First-principles data

Tl2HfBr4Cl2 (C2/m) | r2SCAN+rVV10 | mean Bader basin volume (Tl): 31.1 Å³ | mean Bader basin volume (Hf): 11.9 Å³ | mean Bader basin volume (Br): 34.0 Å³ | mean Bader basin volume (Cl): 29.2 Å³
Zr5Sb4 (P63/mcm, hexagonal) | r2SCAN | mean Bader basin volume (Zr): 16.8 Å³ | mean Bader basin volume (Sb): 29.0 Å³
KCdCrCl6 (P-31c, trigonal) | r2SCAN+U+rVV10 | mean Bader basin volume (K): 21.5 Å³ | mean Bader basin volume (Cd): 15.9 Å³ | mean Bader basin volume (Cr): 9.2 Å³ | mean Bader basin volume (Cl): 31.7 Å³
ScPd6Sn (P4/mmm, tetragonal) | r2SCAN | mean Bader basin volume (Sc): 9.9 Å³ | mean Bader basin volume (Pd): 16.9 Å³ | mean Bader basin volume (Sn): 15.4 Å³
U2Ni2Sn (P4/mbm, tetragonal) | r2SCAN | mean Bader basin volume (U): 21.1 Å³ | mean Bader basin volume (Ni): 16.0 Å³ | mean Bader basin volume (Sn): 24.3 Å³
YbGa4 (I4/mmm, tetragonal) | r2SCAN | mean Bader basin volume (Yb): 17.9 Å³ | mean Bader basin volume (Ga): 19.7 Å³
Ba2YbRuO6 (Fm-3m) | r2SCAN | mean Bader basin volume (Ba): 22.1 Å³ | mean Bader basin volume (Yb): 11.5 Å³ | mean Bader basin volume (Ru): 9.6 Å³ | mean Bader basin volume (O): 12.9 Å³
CoRh2Zn (P4/mmm, tetragonal) | r2SCAN | mean Bader basin volume (Co): 10.2 Å³ | mean Bader basin volume (Rh): 15.9 Å³ | mean Bader basin volume (Zn): 10.7 Å³
TaRuGa (P-62m, hexagonal) | r2SCAN | mean Bader basin volume (Ta): 14.1 Å³ | mean Bader basin volume (Ru): 18.5 Å³ | mean Bader basin volume (Ga): 13.6 Å³
Cs2NbI4F2 (I4/mmm, tetragonal) | r2SCAN+rVV10 | mean Bader basin volume (Cs): 39.9 Å³ | mean Bader basin volume (Nb): 13.5 Å³ | mean Bader basin volume (I): 51.7 Å³ | mean Bader basin volume (F): 19.8 Å³
Ca3YAl8 (R3m, rhombohedral) | r2SCAN | mean Bader basin volume (Ca): 14.4 Å³ | mean Bader basin volume (Y): 17.9 Å³ | mean Bader basin volume (Al): 23.7 Å³
C12H5Cl5 (P-1) | r2SCAN+rVV10 | mean Bader basin volume (C): 9.9 Å³ | mean Bader basin volume (H): 6.3 Å³ | mean Bader basin volume (Cl): 29.5 Å³
BaMg3Ga2 (Immm, orthorhombic) | r2SCAN | mean Bader basin volume (Ba): 30.2 Å³ | mean Bader basin volume (Mg): 8.8 Å³ | mean Bader basin volume (Ga): 45.6 Å³
LaIrGeP (P4/nmm) | r2SCAN | mean Bader basin volume (La): 21.2 Å³ | mean Bader basin volume (Ir): 21.4 Å³ | mean Bader basin volume (Ge): 13.8 Å³ | mean Bader basin volume (P): 27.3 Å³
CrTi5N6 (C2/m) | r2SCAN | mean Bader basin volume (Cr): 7.8 Å³ | mean Bader basin volume (Ti): 7.7 Å³ | mean Bader basin volume (N): 11.1 Å³
FeNi14Zn (Amm2, orthorhombic) | r2SCAN | mean Bader basin volume (Fe): 10.2 Å³ | mean Bader basin volume (Ni): 10.8 Å³ | mean Bader basin volume (Zn): 10.4 Å³